First-principles data

Task: estimate the GGA-PBEsol result for orthorhombic Cu2O (#74).
Answer: volume of the unit cell 150.2 Å³ and number of formula units Z 4

Q: What does r2SCAN+rVV10 give for trigonal TiGeMoS4 (#150)?
A: The unit-cell volume is 1099 Å³, the number of atoms in the cell is 56 and the volume per atom is 19.63 Å³.

Task: estimate the r2SCAN+rVV10 result for Mo2S2SeTe (P3m1).
Answer: unit cell volume 121.7 Å³, number of formula units Z 1 and volume per atom 20.28 Å³

Task: estimate the r2SCAN meta-GGA result for orthorhombic Mg2HgZnSeTe3 (#25).
Answer: unit cell volume 248.8 Å³, number of formula units Z 1 and volume per atom 31.10 Å³

Q: What does PBE+U give for rutile WO2 (P42/mnm)?
A: The conventional cell volume is 67.82 Å³ and the number of atoms in the cell is 6.

Task: estimate the r2SCAN meta-GGA result for hexagonal CrVS3 (#182).
Answer: conventional cell volume (Z = 2) 168.9 Å³ and volume per atom 16.89 Å³

Q: What does TM give for orthorhombic Mg2Ir2Li3Zn (#21)?
A: The volume of the unit cell is 222.5 Å³ and the number of atoms in the cell is 16.

Task: estimate the PET-OMAD-S (machine-learned potential) result for hexagonal NbP (#187).
Answer: unit cell volume (Z = 1) 31.08 Å³ and volume per atom 15.54 Å³